Simulation summary

Crystal & Symmetry & System & Method & Remark & Result & expt. \\
\hline
Au$_2$CoY$_8$ & C2/m, monoclinic & - & r2SCAN meta-GGA & - & Y–Au nearest-neighbor distance 2.85 angstrom; Y–Co nearest-neighbor distance 2.90 angstrom & - \\
Sc$_2$In$_3$N$_5$ & C2/m, monoclinic & - & GW (G₀W₀@HSE06) & - & calculated electronic band gap 2.42 eV & - \\
Au$_8$CuSi$_2$ & Immm, orthorhombic & - & r2SCAN meta-GGA & - & D(E$_F$) 0.30 per eV per atom & - \\
LaAlGe2 & Cmcm & - & r2SCAN meta-GGA & - & D(E$_F$) 0.36 per eV per atom & - \\
monolayer h-BN on TiN(100) & - & - & r2SCAN+rVV10 & - & work of separation without relaxation 0.509 J m⁻²; sheet-to-surface distance 3.058 angstrom; contact work function 2.852 eV; vacuum level shift on adding the 2D layer -0.426 eV & - \\
trithorium tetraphosphide & I$\bar{4}$3d, cubic & at 300 K & r2SCAN meta-GGA & - & cubic-to-harmonic force ratio in percent at classical thermal displacements 14; percentage of the inverse lifetime of heat-carrying phonons due to four-phonon collisions 5; 100 × κ$_C$/(κ$_P$ + κ$_C$) 4 & - \\
SrZnAs2O7 & P21/c & - & r2SCAN meta-GGA & - & modulus of rigidity (G) 33.7 GPa; elastic modulus (E) 85.5 GPa; Poisson coefficient 0.27; density ρ 4.55 g cm⁻³; bulk modulus −V(∂P/∂V) 61.0 GPa; A$_U$ 0.43 & - \\
Fm-3m Pt(111) on R-3c Al2O3(11-23), fit 2 & - & - & r2SCAN+rVV10 & - & shortest nearest-neighbour distance across the interface 2.19 angstrom; interface dipole 1.53 eV & - \\
TmAgTe2 & P-421m & - & r2SCAN+rVV10 & 4f levels left out & formation energy relative to the convex hull 0.0 meV per atom; density ρ 7.80 g cm⁻³; spin-orbit-corrected formation energy per atom -1.038 eV per atom & density 7.78 g/cm³ (tetragonal, AgGdTe2 type, X-ray) \\
Li2BeSnTe4 & I-4 & - & r2SCAN+rVV10 & - & E$_f$ -0.62 eV per atom & - \\
brannerite-type cadmium metavanadate & C2/m, monoclinic & - & r2SCAN + spin-orbit coupling & - & spin-orbit-induced spin splitting in the valence band 0.00 meV; VB spin-splitting coefficient α 0.00 eV Å; SOC-induced conduction-band spin splitting 0.00 meV; spin-splitting coefficient α for conduction electrons 0.00 eV Å & - \\
InSeI & C2/m & - & rVV10 & doubtful: it relaxed to a cell whose proportions differ from the given one's by over 8% & calculated electronic band gap 0.70 eV & - \\
WLi$_6$KO$_6$ & R$\bar{3}$m, rhombohedral & - & HSE06 hybrid DFT & - & calculated electronic band gap 1.78 eV & - \\
Cd$_2$Si$_2$PSbAs$_2$ & C2, monoclinic & +1% uniaxial strain along [010] & r2SCAN meta-GGA & - & min. optical phonon freq. at Γ (imag. as negative) 50.01 cm^-1 & - \\
Sn$_3$PdSr & I4mm, tetragonal & - & r2SCAN meta-GGA & - & intrinsic resistivity at 300 K 24.0 μΩ·cm & - \\
InAu & P$\bar{1}$, triclinic & - & HSE06 hybrid DFT & doubtful: it includes the strain energy of another functional's geometry & E$_f$ -0.20 eV per atom & InAu (phase not stated): formation enthalpy -10.8 kcal/mol (298.15 K) \\